First-principles data

Ga2Al4Sb3As3 in P3m1 by MACE-MPA-0 (machine-learned potential) → lowest optical phonon at the zone centre (negative if imaginary) 31.28 cm⁻¹
trigonal SrRhPdO₆ in P312 by r2SCAN meta-GGA → density of states within about 0.2 eV of the Fermi level 0.097 states/eV per atom, spin polarisation near the Fermi level -76.39 %, largest spin moment on one atom 1.262 μB
monoclinic Ce₃N₂Te₂ in C2/m by r2SCAN meta-GGA → formation energy -1.80 eV/atom
tetragonal LaNiO₃ in I4/mcm by r2SCAN+U → field gradient Vzz (La) -10.4 ×10²¹ V/m², field gradient's asymmetry (La) 0.00, quadrupole coupling size (La) 51.9 MHz, highest NQR line (La) 11.1 MHz
monoclinic La₂MoO₆ in C2/c by r2SCAN meta-GGA → hole Frohlich coupling 6.81, mean longitudinal polar phonon 58 meV
monoclinic Ba₈Ga₂Ge in C2/m by r2SCAN meta-GGA → formation energy -0.32 eV/atom
(11-20) rhombohedral MnFe₃Ni surface in R3m, 8.5 Å film by MEAM (force field) → surface energy 2.10 J/m2
amorphous Si62Ca29Zr9 oxide by r2SCAN+rVV10 (remark: a learned potential made the glass) → electronic dielectric constant 2.65, static dielectric constant 7.60
RhAs2 in P21/c by GW (G₀W₀@r2SCAN) → quasiparticle weight at valence top 0.77, quasiparticle weight at conduction bottom 0.76
MgLaRu2Ge2 in P4mm, Ag substituting for Ru, 1 in 8 by HSEsol → density of states within about 0.4 eV of the Fermi level 0.356 states/eV per atom
monoclinic Am₂OI₃ in C2/m by r2SCAN+rVV10 → mean Bader charge (Am) 1.63 e, mean Bader charge (O) -1.36 e, mean Bader charge (I) -0.63 e
trigonal Sr₆N₃H₂I in P-3m1 by r2SCAN shifted to the HSE06 gap → onset of direct absorption at 1 per μm 2.88 eV, theoretical onset above band gap 0.06 eV, onset of direct absorption at 10 per μm 3.21 eV, direct absorption at 589 nm 0.00 per μm, efficiency of an ideal solar cell 0.5 μm thick by direct absorption 5.9 %
triclinic C₇H₁₀OS₄Si in P-1 by r2SCAN+rVV10 → nearest neighbours (H–C) 1.09 Å, nearest neighbours (C–O) 1.21 Å, nearest neighbours (C–C) 1.36 Å, nearest neighbours (C–S) 1.74 Å, nearest neighbours (Si–C) 1.86 Å
monolayer GaSe on Cu(100) by r2SCAN+rVV10 → unrelaxed work of separation 0.693 J/m², spacing 2.419 Å, work function of the contact 4.631 eV, change of vacuum level on adding the sheet -0.573 eV
TiCoGe in P-62m by r2SCAN meta-GGA → states at the Fermi level 0.29 per eV per atom
hexagonal V₃S₄ in P6₃/m, at 300 K by r2SCAN meta-GGA → frequency below which heat is carried (50%) 72 cm-1, frequency below which heat is carried (90%) 124 cm-1